DFT results

Compound & Space group & Theory & Result \\
\hline
NaPb$_7$S$_8$ & Fm$\bar{3}$m & PBEsol & net magnetization 0.00 Bohr magnetons per atom \\
CuAuCl4 & C2/c & optB86b-vdW & ρ$_{calc}$ 4.39 g/cm3 \\